Formula & Symmetry & Functional & C$_{V}$ at 50 K [J/(mol K)] & C$_{V}$ at 100 K [J/(mol K)] & C$_{V}$ at 200 K [J/(mol K)] & C$_{V}$ at 298 K [J/(mol K)] & C$_{V}$ at 600 K [J/(mol K)] & C$_{V}$ at 1000 K [J/(mol K)] & measured \\
\hline
GaGd$_{3}$O$_{6}$ & Cmc2$_{1}$ & DFT (r2SCAN) & 37 & 91 & 165 & 201 & 235 & 244 & - \\
IrPdSr$_{2}$O$_{6}$ & C2/m & DFT (r2SCAN) & 39 & 95 & 164 & 199 & 234 & 244 & - \\
ilmenite-type cobalt(II) titanate (CoTiO3) & - & r²SCAN+U & 8.5 & 33.0 & 73.5 & 94.5 & 115.5 & 121.0 & heat capacity = 108.1 J/(mol K) (300 K) \\
RhLi$_{3}$H$_{4}$ & Cmcm & DFT (r2SCAN) & 16.0 & 43.2 & 85.6 & 112.0 & 155.2 & 178.4 & - \\
Nd$_{3}$SbO$_{7}$ & Cmcm & DFT (r2SCAN) & 42 & 99 & 179 & 219 & 257 & 268 & - \\
cubic dizirconium carbide (Zr2C) & Fd$\bar{3}$m & DFT (r2SCAN) & 9.3 & 29.7 & 51.0 & 60.9 & 70.8 & 73.2 & - \\
NiBiSe & P2$_{1}$3 & DFT (r2SCAN) & 28.2 & 54.6 & 68.7 & 72.0 & 74.1 & 74.7 & - \\
ReTeS & F$\bar{4}$3m & DFT (r2SCAN) & 17.4 & 39.9 & 60.3 & 67.2 & 72.9 & 74.1 & - \\
La3SiN4F & Pnma & DFT (r2SCAN) & 38.7 & 92.7 & 148.5 & 177.3 & 208.8 & 218.7 & - \\
CaBa$_{2}$F$_{8}$ & Cm & DFT (r2SCAN) & 68 & 154 & 229 & 252 & 268 & 272 & - \\
C6H8N2 & P21/c & r²SCAN+rVV10 & 32 & 61 & 101 & 138 & 232 & 301 & - \\
AuNiF & Pmn2$_{1}$ & DFT (r2SCAN) & 23.4 & 44.7 & 62.4 & 68.4 & 73.2 & 74.1 & - \\
BaCoNb2O8 & P-1 & r²SCAN+U & 46 & 100 & 179 & 224 & 275 & 289 & - \\
Sn$_{3}$Zn$_{2}$O$_{8}$ & P6$_{3}$mc & DFT (r2SCAN) & 39 & 99 & 195 & 248 & 302 & 316 & - \\
BaCrAsO6 & P312 & r²SCAN+U & 30.6 & 66.6 & 126.0 & 162.9 & 205.2 & 216.9 & - \\
K2Ca3Si3O10 & C2/c & DFT (r2SCAN) & 50 & 148 & 265 & 326 & 403 & 430 & - \\
Sb$_{2}$Se$_{3}$ (antimony triselenide) & P2$_{1}$/c & r²SCAN+rVV10 & 59.0 & 95.0 & 115.5 & 120.5 & 123.5 & 124.5 & Sb2Se3 (Pnma): heat capacity = 124.9 J/(mol K) (298.15 K) \\
Mg$_{2}$SrP$_{2}$ & P$\bar{3}$m1 & DFT (r2SCAN) & 21.0 & 60.5 & 100.0 & 112.5 & 121.5 & 123.5 & - \\
ZnBa$_{2}$AsN & P2$_{1}$/m & r²SCAN+rVV10 & 49.5 & 85.5 & 108.5 & 116.0 & 122.5 & 124.0 & - \\
MnZnSe$_{2}$ & P3m1 & DFT (r2SCAN) & 34.4 & 66.8 & 89.2 & 94.8 & 98.4 & 99.2 & - \\
SnBa$_{2}$CsS$_{4}$Cl & I4/mcm & r²SCAN+rVV10 & 95.4 & 158.4 & 199.8 & 212.4 & 221.4 & 223.2 & - \\
SrSn4Se8 & R-3m & r²SCAN+rVV10 & 146 & 251 & 303 & 315 & 321 & 324 & - \\
beta-MoO3 & P21/c & DFT (r2SCAN) & 10.8 & 30.4 & 57.6 & 72.0 & 90.0 & 96.0 & MoO3 (orthorhombic, Pnma): heat capacity = 75 J/(mol K) (298 K) \\
TcCs$_{2}$F$_{6}$ & P$\bar{3}$m1 & DFT (r2SCAN) & 75.6 & 125.1 & 173.7 & 195.3 & 216.0 & 221.4 & - \\